With r²SCAN+U, we obtain for Ba₂NbVO₆ (I4/mmm) a shear modulus of 99.8 GPa, a tensile modulus of 249 GPa, a Poisson's ratio ν of 0.25, a D_calc of 6.43 g/cm³, a bulk modulus (K) of 165 GPa and an elastic anisotropy (universal index) of 0.06. With DFT (r2SCAN), we obtain for ScTiRu₆B (P4₂/mmc) an average volume per atom of 13.9 Å³ per atom. Calculations on Ca₃Mg₂Al (P4/mmm) with DFT (r2SCAN) yield a Mg-site Vzz of 0.14 ×10²¹ V/m², an asymmetry parameter of the electric field gradient at Mg of 0.00, a magnitude of the Mg quadrupole coupling constant of 0.655 MHz, a highest Mg NQR frequency of 0.196 MHz, an Al-site Vzz of -0.76 ×10²¹ V/m² and an asymmetry parameter of the electric field gradient at Al of 0.00. Calculations on a-Ti₀.₅₅Hf₀.₂₇Al₀.₁₈O₁.₉₁ with r²SCAN+rVV10 (remark: a learned potential made the glass; this method failed its lab check; its conductivities tend to be low) yield a thermal conductivity at 300 K from Allen-Feldman theory of 1.02 W m⁻¹ K⁻¹ and a thermal diffusivity α at 300 K of 0.390 mm²/s. Calculations on Mo2Pd10CuAg3 (Amm2) with hybrid DFT (HSE06) (remark: doubtful: it includes the strain energy of another functional's geometry) yield an excess enthalpy over a mechanical mixture of I4/mmm MoPd₅Ag₂ and I4/mmm MoPd₅Cu₂ of 10.51 meV/atom. Calculations on YPd5Al (P4/mmm) with DFT (r2SCAN) yield a width of the photon-energy range with hyperbolic dispersion of 0.00 eV and a mean imaginary dielectric constant ε₂ due to interband transitions at wavelengths of 800 to 2500 nm of 20. With DFT (r2SCAN), we obtain for MgTiCo2 (Fm-3m) a real relative permittivity (n² − k²) at 633 nm of 7.4 and an optical dielectric constant (imaginary part, 633 nm) of 22. With DFT (r2SCAN), we obtain for Co₂GeS₄ (Fd-3m) a stiffness matrix element C11 of 119 GPa, a stiffness matrix element C12 of 90.8 GPa and a stiffness matrix element C44 of 48.7 GPa. Calculations on a Ca-site vacancy in rhombohedral tricalcium silicate (Wyckoff position 9b at (0.17, 0.83, 0.78)) with r²SCAN with HSE06 band edges (remark: The perfect crystal gains by a distortion that a defect or a carrier set off in another calculation, so it is probably unstable at 0 K, and these numbers are for the undistorted form) yield a (-/2-) charge transition level above the VBM of 1.47 eV and a (-/2-) charge transition level below the CBM of 3.35 eV. With r²SCAN+rVV10 with HSE06 band edges, we obtain for a N dopant on a Se site in zinc-blende cadmium selenide (F-43m) (at the defect's most favorable μ limit) (remark: further charges may be stable) an E_form (EF at midgap) of 3.04 eV. Calculations on Sr5O(AsO4)3 (P63/m) with DFT (r2SCAN) yield an average volume per atom of 15.5 Å³ per atom. Calculations on chalcopyrite manganese germanium diphosphide with DFT-PBEsol yield a μ_spin(Mn) of 3.13 μB. With r²SCAN+U, we obtain for BaCaFe₄O₇ (Cc) a formation energy of -2.10 eV per atom. Calculations on MgAs₂ (P4₁2₁2) with r²SCAN+rVV10 yield an average volume per atom of 26.6 Å³ per atom. With DFT (r2SCAN), we obtain for Cu₃AuGe (Cmcm) a volume-normalized absorption cross section of a small nanosphere in water (400–700 nm) of 19 μm²/μm³ and a volume-normalized absorption cross section of a small nanosphere in water (700–1350 nm) of 3.3 μm²/μm³. Calculations on Na₁₄Cd₂O₉ (P-3) (for T = 300 K) with DFT (r2SCAN) yield a lattice contribution to the thermal conductivity of 2.4 W m⁻¹ K⁻¹, a lattice thermal conductivity κ_pure of isotopically pure material of 2.4 W m⁻¹ K⁻¹, a lattice thermal conductivity including grain-boundary scattering (100 nm grains) of 1.9 W m⁻¹ K⁻¹, a lattice heat diffusivity of 0.98 mm²/s, a volumetric specific heat at constant volume of 2.49 MJ/(m³ K) and an anharmonic linewidth/frequency (heat-capacity-weighted, %) of 5.1. Calculations on TlCoTc₂O₈ (C2/m) with r²SCAN+U yield a Bader partial charge averaged over Tl sites of 0.89 e, a Bader partial charge averaged over Co sites of 1.48 e, a Bader partial charge averaged over Tc sites of 2.50 e and a Bader partial charge averaged over O sites of -0.92 e. Calculations on Sc2Pt4InAl (P-3m1) with DFT (r2SCAN) yield a bare conduction-electron plasma energy Ep of 4.56 eV, a lowest of the three principal unscreened plasma energies of 3.75 eV, a lowest plasmon frequency of 12.31 eV, an αs (opaque sample) of 44 %, a visible light transmittance of a 10 nm film of 34 % and a width of the photon-energy range with hyperbolic dispersion of 0.00 eV. With DFT (r2SCAN), we obtain for Sc₂ZnGa₅ (Pbam) an interband part of Im ε(ω) at a photon energy of 3 eV of 15 and an interband part of Im ε(ω) at a photon energy of 5 eV of 11. With DFT (r2SCAN), we obtain for Li7CuSi2 (Pnma) a resistivity × MFP, worst axis of 83.9 ×10⁻¹⁶ Ω m². Calculations on the H interstitial in Y₂Mo₃O₁₂ (yttrium molybdate) (P-42₁m) (at the defect's most favorable μ limit) with r²SCAN with HSE06 band edges (remark: further charges may be stable) yield an E_form (EF at midgap) of 0.13 eV. With DFT (r2SCAN), we obtain for Te as a dilute alloying solute in CrB-type manganese monoboride (remark: it replaces Mn; with a chemical potential of -0.82 eV for the replaced atom) a heat of solution ΔH_sol from the pure element of 6.77 eV. Calculations on Mg₄PtSi₂ (R-3m) with PET-MAD-S 1.6 (machine-learned potential) yield a VRH shear modulus G of 37.84 GPa, a Young's modulus (Voigt–Reuss–Hill average) of 95.06 GPa, an elastic stiffness coefficient c11 of 114.1 GPa, an elastic stiffness coefficient c12 of 40.64 GPa, an elastic stiffness coefficient c13 of 30.30 GPa and an elastic stiffness coefficient c33 of 157.4 GPa. With r²SCAN+rVV10, we obtain for Tl₂(HF₂)F (Immm) an average Bader volume per Tl atom of 29.4 Å3, an average Bader volume per H atom of 0.9 Å3 and an average Bader volume per F atom of 15.9 Å3.